r2SCAN meta-GGA gives Cu2GaMnSe4 (Aem2) (remark: not the ground state) a net magnetic moment of 4.18 μB/formula unit.

r2SCAN meta-GGA predicts that tetragonal ScBi2 (P4/nmm) has a net magnetic moment of 0.00 μB/formula unit.

r2SCAN meta-GGA predicts that EuCuSi (P63/mmc) has a net magnetic moment of 0.00 μB/formula unit.

DFT-LDA gives trigonal FeGe2SeTe2 (P3m1) (remark: not the ground state) a net magnetic moment of 1.98 μB/formula unit.

r2SCAN meta-GGA predicts that trigonal Sc6Mg2B8F (P-3m1) has a net magnetic moment of 0.00 μB/formula unit.

r2SCAN meta-GGA gives ZrV2Te4 (C2/m) a net magnetic moment of 0.00 μB/formula unit.

r2SCAN+rVV10 predicts that alpha-quartz GeO2 (P3121) has a net magnetic moment of 0.00 μB/formula unit.

revPBE+D3 predicts that NiSO4 (Cmcm) (remark: D3 may have made this false; in its own antiferromagnetic order) has a net magnetic moment of 0.00 μB/formula unit.

HSE12s predicts that monoclinic Ta5Fe (C2/m) has a net magnetic moment of 1.71 μB/formula unit.

r2SCAN meta-GGA gives cubic BaSr3Ag (Pm-3m) a net magnetic moment of 0.03 μB/formula unit.

r2SCAN meta-GGA gives trigonal YCu3P2 (P-3m1) a net magnetic moment of 0.00 μB/formula unit.

r2SCAN meta-GGA predicts that cubic HfNb3C3 (I4_132) has a net magnetic moment of 0.00 μB/formula unit.

HSE06 hybrid DFT predicts that YbFeIn2 (Cmcm) (remark: another spin order may be lower) has a net magnetic moment of 2.78 μB/formula unit.

r2SCAN meta-GGA gives CeCoAl4Si2 (P4/mmm) (remark: the magnetic order is undecided) a net magnetic moment of 0.00 μB/formula unit.

r2SCAN+U gives monoclinic CuPtAsO6 (C2/c) a net magnetic moment of 2.00 μB/formula unit.

optB88-vdW+SOC predicts that tetragonal TiNbO4 (I-4m2) has a net magnetic moment of 0.62 μB/formula unit.